Calculated properties

1. double perovskite YSr₂SbO₆(10-1) slab, terminated by O over O and O, from the bulk band edges: HSE06 surface electron affinity 1.33 eV
2. tetragonal ordered ZrNiCuGa₀.₅Al₀.₅ [P-4m2]: r2SCAN permittivity at 633 nm (ε1) 2.8, permittivity at 633 nm (ε2) 15
3. orthorhombic La₂SbS₅ [Pbam]: r2SCAN resistivity times mean free path along worst axis 152 ×10⁻¹⁶ Ω m²
4. hexagonal Fe₃Mo [P6₃/mmc]: PBEsol volume 11.2 Å³ per atom
5. melt-quenched amorphous Si₀.₅Y₀.₃₅Al₀.₁₅O₁.₅₂₄N₀.₁₅₁: r2SCAN (remark: a learned potential made the glass) formation energy -3.067 eV/atom
6. orthorhombic barium yttrium oxide (BaY₂O₄) [Pnma]: r2SCAN electron Frohlich coupling 2.40, electron polaron binding 159 meV, electron polaron mass 1.1 m_e, mean longitudinal polar phonon 64 meV
7. orthorhombic PtIrMo₂ [Pmm2]: r2SCAN states at Fermi level with spin-orbit coupling 0.52 per eV per atom
8. tetragonal Al₅Rh₄Ru [P4/mmm]: r2SCAN formation energy -1.11 eV per atom